Calculated properties

Crystal	Symmetry	System	Functional	Result
monoclinic RuNiCa2O6 (31-1) surface	C2/m	terminated by half a plane of O over half a plane of O and O	r2SCAN	Δz of surface O (positive away from the slab center) -0.10 Å
Y10RhAl3	P63/mmc	(10-10) surface, ending in half a plane of Y over Y	r2SCAN	Δz of surface Y (positive away from the slab center) 0.07 Å
tetragonal Ir2BaP2 (101) surface	I4/mmm	terminated by P over Ir	r2SCAN	Δz of surface P (positive away from the slab center) 0.12 Å
HgTe	P3221	(10-12) surface, ending in Te over Hg3Te	r²SCAN+rVV10	Δz of surface Te (positive away from the slab center) 0.66 Å
cubic HfNiF6 (100) surface	Fm-3m	terminated by half a plane of F over NiHfF4	r²SCAN+U	Δz of surface F (positive away from the slab center) 0.01 Å
orthorhombic LaOS (110) surface	Cmce	terminated by La over S	r2SCAN	Δz of surface La (positive away from the slab center) -0.29 Å
triclinic Tm2(C2O4)3·6H2O (-121) surface	P-1	terminated by TmC2O6H5 over CO3H	r²SCAN+rVV10	Δz of surface Tm (positive away from the slab center) -1.42 Å
monoclinic Al6Sr13Si8O (001) surface	C2/m	terminated by half a plane of SrO over Si	r2SCAN	Δz of surface O (positive away from the slab center) -0.37 Å; Δz of surface Sr (positive away from the slab center) 0.11 Å
SbAsSe3	P21/m	(012) surface, ending in half a plane of Se over As	r²SCAN+rVV10	Δz of surface Se (positive away from the slab center) 0.17 Å
BaSi2O5	Pnma	(100) surface, ending in Ba over 2 O	r2SCAN	Δz of surface Ba (positive away from the slab center) -0.29 Å
Mn3Sn2	Pnma	(001) surface, ending in Sn over Mn	r2SCAN	Δz of surface Sn (positive away from the slab center) -0.02 Å
MnP-type PdGe (101) surface	Pnma	terminated by Ge over Ge and 2 Pd	r2SCAN	Δz of surface Ge (positive away from the slab center) -0.10 Å
B2 RhMg (111) surface	-	terminated by half a plane of Rh over Mg	r2SCAN	Δz of surface Rh (positive away from the slab center) -0.44 Å
monoclinic V3Sr2O8 (31-1) surface	C2/m	terminated by O over O and V	r²SCAN+U	Δz of surface O (positive away from the slab center) 0.06 Å
NaCl-type RhH (110) surface	-	terminated by RhH over RhH	r2SCAN	Δz of surface Rh (positive away from the slab center) -0.12 Å; Δz of surface H (positive away from the slab center) -0.10 Å
monoclinic Au2MgF8 (010) surface	P2_1/c	terminated by F over AuF2 (out of AuF3), F (out of AuF3) and Mg	r2SCAN	Δz of surface F (positive away from the slab center) -0.16 Å
orthorhombic PdBaSi2 (001) surface	Pmmn	terminated by Ba over 2 Si	r2SCAN	Δz of surface Ba (positive away from the slab center) -0.16 Å
orthorhombic InPdCa (101) surface	Pnma	terminated by CaPd over Ca	r2SCAN	Δz of surface Ca (positive away from the slab center) -0.02 Å; Δz of surface Pd (positive away from the slab center) -0.19 Å
Ge8Se7S	P-1	(1-12) surface, ending in 4 Se over Se3S	r²SCAN+rVV10	Δz of surface Se (positive away from the slab center) 0.06 Å
rhombohedral Al7Ag2CaSr2 (10-11) surface	R-3m	terminated by half a plane of Ca over Al	r2SCAN	Δz of surface Ca (positive away from the slab center) -0.43 Å
tetragonal PtNi3 (102) surface	P4/mmm	terminated by PtNi3 over PtNi3	r2SCAN	Δz of surface Ni (positive away from the slab center) -0.07 Å; Δz of surface Pt (positive away from the slab center) 0.08 Å
Ca4Bi2O	I4/mmm	(110) surface, ending in half a plane of Ca over Ca2Bi2O	r²SCAN+rVV10	Δz of surface Ca (positive away from the slab center) -0.27 Å
LaY3Se6	P21/m	(001) surface, ending in half a plane of Y over Se	r²SCAN+rVV10	Δz of surface Y (positive away from the slab center) -0.47 Å
base-centered orthorhombic (BCO) NiTi (001) surface	-	terminated by NiTi over NiTi	r2SCAN	Δz of surface Ti (positive away from the slab center) -0.12 Å; Δz of surface Ni (positive away from the slab center) -0.08 Å